Calculated properties

Formula & Symmetry & Case & Method & Remark & Result \\
\hline
TlNdSe2 & R-3m & carriers: holes & PBEsol, with the gap widened to HSE06's & 4f levels left out & electronic part of the relative permittivity after widening the bandgap to that of HSE06 7.6; static relative permittivity εr with the bandgap opened to match HSE06 25.6 \\
BiRu2O7 & I212121 & - & r2SCAN & - & first-neighbor distance r(Ru–O) 1.86 Å; first-neighbor distance r(Bi–O) 2.09 Å \\
epsilon-Cu3Sn & Cmcm & - & r2SCAN & - & real part of the dielectric constant at a wavelength of 633 nm 0.32; imaginary part of the dielectric constant at a wavelength of 633 nm 16 \\
Cd2ScNbO6 & P21/c & - & r2SCAN & - & DOS effective mass md* of the conduction band 0.45 m_e; conduction band effective density of states Nc at 300 K 7.6e+18 cm⁻³; energy difference between the first and second conduction bands 0.17 eV; effective hole mass 5.2 m_e; valence band DOS mass 7.0 m_e; valence-band effective DOS at 300 K 4.6e+20 cm⁻³ \\